a-Te₀.₈₂Ge₀.₁Sb₀.₀₈ by r2SCAN+rVV10 (remark: a learned potential made the glass; this method failed its lab check; its conductivities tend to be low) => AF thermal conductivity at 300 K 0.137 W/(m K), heat diffusivity at 300 K 0.121 mm²/s
monoclinic ordered Cd₂In₀.₅Ga₀.₅AsS₂ in Cm by a fit to the RPA's screening (on r2SCAN's bands) => inverse screening length μ 1.20 Å⁻¹
K2(H6TeO6)(SeO4) in C2/c by r²SCAN => stiffness coefficient c46 5.8 GPa
AsSeS in P21 by r2SCAN+rVV10 => barycentre of the filled part of the S 3p band referenced to the valence band edge Ev -3.18 eV